| Crystal | Space group | Case | Functional | Remark | Result |
|---|---|---|---|---|---|
| monoclinic SrN₆ | P2₁/m | - | HSE06+BSE | - | binding energy of the lowest direct exciton 2.506 eV; reflectance at 589 nm 8.472 %; refractive index at 589 nm 1.821 |
| cubic Mg₄Ir₇Ge₆ | Im3̄m | - | r2SCAN meta-GGA | - | bulk modulus 178 GPa |
| monoclinic ordered Ga₀.₅Al₀.₅Se | C2/c | - | r2SCAN+rVV10 | - | mean Bader basin volume (Ga) 25.4 Å³; mean Bader basin volume (Al) 6.2 Å³; mean Bader basin volume (Se) 36.9 Å³ |
| orthorhombic ScNiB₄ | Pbam | - | r2SCAN meta-GGA | - | mean Bader charge (Sc) 1.69 e; mean Bader charge (Ni) 0.24 e; mean Bader charge (B) -0.48 e |
| monoclinic Nb₂S₃O | Pm | - | TM | doubtful: it includes the strain energy of another functional's geometry | energy of mixing from NbO2 and NbS2 in the R3m structure 9.693 meV/atom |
| CaSnF6 | Fm-3m | (100) surface, ending in F over CaSnF4 | r2SCAN meta-GGA | - | outer atoms move out from slab middle (F) 0.01 Å |
| Ba7Br2Cl12 | P-6 | at 300 K | r2SCAN+rVV10 | - | frequency below which heat is carried (50%) 28 cm-1; frequency below which heat is carried (90%) 108 cm-1 |
| triclinic Sm₂(SeO₃)₃ | P1̄ | - | r2SCAN shifted to the HSE06 gap | - | refractive index at long wavelengths 1.88; electronic permittivity 3.53; refractive index at 589 nm 1.91; birefringence at long wavelengths 0.128; birefringence at 589 nm 0.137; Abbe number 38 |
| monoclinic BaCa₂CoF₈ | P2/m | - | r2SCAN+U | - | elastic constant (C46) 2.0 GPa |
| monoclinic ordered Hg₀.₅Zn₀.₅GeTe₂ | C2/m | - | GGA-PBEsol | - | lowest optical phonon at the zone centre (negative if imaginary) 51.04 cm⁻¹ |
| orthorhombic Mg₃PdPt | Cmcm | - | r2SCAN meta-GGA | - | width of hyperbolic range 0.00 eV; mean interband ε2 from 800 to 2500 nm 36 |
| monoclinic CuF₂ | - | absolute temperature 300 K | r2SCAN meta-GGA | - | lattice thermal conductivity within one 100 nm grain (a) 4.2 W/(m K); lattice thermal conductivity within one 100 nm grain (b) 5.1 W/(m K); lattice thermal conductivity within one 100 nm grain (c) 8.7 W/(m K) |